YScLu4Ta2O14 (space group C2/m) | SevenNet-l3i5 (machine-learned potential) | unit cell volume: 559.3 Å³ | number of atoms in the cell: 44
ZrSnO3 (space group R-3) | DFT (r2SCAN) | unit cell volume (hexagonal axes): 546.9 Å³ | number of formula units Z: 6
GePb4 (space group R-3m) | MACE-MPA-0 (machine-learned potential) | unit cell volume (hexagonal axes, 30 atoms): 1144 Å³
Ti2PtAl5 (space group Cmmm) | rev-vdW-DF2 | unit cell volume (Z = 2): 245.4 Å³
NiSn4 (space group Ccce) | vdW-DF | unit cell volume: 514.0 Å³ | number of atoms in the cell: 20
Na3GaSiO5 (space group Pna21) | DFT (r2SCAN) | unit cell volume: 516.4 Å³ | number of formula units Z: 4
CaCd9Co2 (space group P6/mmm) | DFT-PBEsol | unit cell volume (12 atoms): 236.6 Å³ | volume per atom: 19.72 Å³
Ti2MoAl (space group P4/mmm) | DFT (r2SCAN) | unit cell volume: 64.20 Å³ | number of atoms in the cell: 4
Mg4TaPN6 (space group Cm) | PET-OMAD-S (machine-learned potential) | unit cell volume (Z = 2): 289.8 Å³ | volume per atom: 12.08 Å³
ordered Cd0.5Zn0.5Te (space group Cm) | Stillinger-Weber (force field) | unit cell volume: 496.3 Å³ | number of atoms in the cell: 16
ScGaAlN3 (space group P3m1) | r²SCAN+rVV10 | unit cell volume: 57.99 Å³ | number of formula units Z: 1 | volume per atom: 9.665 Å³
BaNiSi (space group P4/nmm) | DFT (r2SCAN) | unit cell volume (6 atoms): 162.8 Å³